Simulation summary

[r²SCAN] Sc6GeSi2S3 (C2/m): bare conduction-electron plasma energy E_p = 2.96 eV, lowest bare plasma energy over all polarisations = 2.49 eV, position of the lowest plasmon resonance = 17.70 eV, solar absorptance α_s (opaque) = 54 %, VLT (10 nm film) = 34 %, bandwidth of hyperbolic dispersion = 0.00 eV
[r²SCAN + SOC] SrCu₂GeSe₄ (No. 40), free carriers (electrons) (remark: The undoped crystal's own electrons and holes change the coefficient by 10 μV/K or more up to 10¹⁸ per cm³ at 900 K, and the second set's often at heavier doping and lower temperature too. Those values hang on the gap, and on giving electrons and holes the same relaxation time. r2SCAN usually makes a gap too narrow. HSE06 gives these bands a gap of 1.70 eV): Seebeck coefficient S at T = 600 K and doping concentration 1e+18 cm⁻³ = -592 μV K⁻¹, Seebeck coefficient S at T = 600 K and doping concentration 1e+19 cm⁻³ = -395 μV K⁻¹, Seebeck coefficient S at T = 600 K and doping concentration 1e+20 cm⁻³ = -208 μV K⁻¹, Seebeck coefficient S at T = 600 K and doping concentration 1e+21 cm⁻³ = -59 μV K⁻¹
[HSE] Ge(TeO₃)₂ (No. 14), temperature: 300: largest principal value of the lattice thermal conductivity tensor at room temperature (HSE06, phonon BTE) = 10.74 W/m-K, average isotopically pure lattice thermal conductivity at room temperature (BTE, HSE06) = 7.07 W/m-K, four-phonon scattering rate normalized to the total rate for heat-carrying phonons at room temperature (BTE at the HSE06 level) = 7.8 %, phonon MFP at 50% of cumulative κ_L at room temperature from the HSE06 Boltzmann transport equation = 55.9 nm, 300 K lattice thermal conductivity (LTC) along a from the Peierls–Boltzmann equation using HSE06 = 10.69 W/m-K, b-axis lattice thermal conductivity at room temperature (HSE06, phonon BTE) = 4.31 W/m-K
[GGA-PBEsol] LaAlPAs (R3m) (remark: doubtful): direction-averaged hole mass m_h (harmonic mean) = 0.995 mₑ